Simulation summary

Calculations on Gd3Sc5O12 (Ia-3d) with r2SCAN meta-GGA yield an average on-site force constant of Gd of 174 N/m, an average on-site force constant of Sc of 324 N/m and an average on-site force constant of O of 180 N/m.
With r2SCAN meta-GGA, we obtain for ZrNbO4F (P2221) an average on-site force constant of Zr of 351 N/m, an average on-site force constant of Nb of 563 N/m, an average on-site force constant of O of 231 N/m and an average on-site force constant of F of 119 N/m.
With r2SCAN+rVV10, we obtain for Ag2CdSnTe4 (I-42m) an average on-site force constant of Ag of 55 N/m, an average on-site force constant of Cd of 68 N/m, an average on-site force constant of Sn of 142 N/m and an average on-site force constant of Te of 105 N/m.
With r2SCAN+rVV10, we obtain for C8H8Cl2CoN4 (I4_122) an average on-site force constant of Co of 144 N/m, an average on-site force constant of C of 834 N/m, an average on-site force constant of N of 633 N/m, an average on-site force constant of H of 235 N/m and an average on-site force constant of Cl of 54 N/m.
With r2SCAN+U, we obtain for Cr2(PO4)(P2O7) (C2/c) an average on-site force constant of Cr of 392 N/m, an average on-site force constant of P of 901 N/m and an average on-site force constant of O of 351 N/m.
Calculations on La(HCO2)3 (R3m) with r2SCAN meta-GGA yield an average on-site force constant of La of 189 N/m, an average on-site force constant of H of 222 N/m, an average on-site force constant of C of 925 N/m and an average on-site force constant of O of 413 N/m.
Calculations on Sc3RhO6 (R-3) with r2SCAN meta-GGA yield an average on-site force constant of Sc of 251 N/m, an average on-site force constant of Rh of 496 N/m and an average on-site force constant of O of 209 N/m.
With r2SCAN+rVV10, we obtain for TiCl4 (P2_1/c) an average on-site force constant of Ti of 381 N/m and an average on-site force constant of Cl of 101 N/m.
Calculations on RbPrTe4 (P4/nbm) with r2SCAN+rVV10 yield an average on-site force constant of Rb of 27 N/m, an average on-site force constant of Pr of 105 N/m and an average on-site force constant of Te of 81 N/m.
With r2SCAN meta-GGA, we obtain for Bi3In5S12 (C2/m) an average on-site force constant of Bi of 99 N/m, an average on-site force constant of In of 116 N/m and an average on-site force constant of S of 103 N/m.
Calculations on β-TaON (P2_1/c) with r2SCAN meta-GGA yield an average on-site force constant of Ta of 451 N/m, an average on-site force constant of O of 237 N/m and an average on-site force constant of N of 317 N/m.
Calculations on C6H4MoN6O8Zn2 (I-42m) with r2SCAN+rVV10 yield an average on-site force constant of Zn of 174 N/m, an average on-site force constant of Mo of 1005 N/m, an average on-site force constant of C of 813 N/m, an average on-site force constant of O of 336 N/m, an average on-site force constant of N of 740 N/m and an average on-site force constant of H of 231 N/m.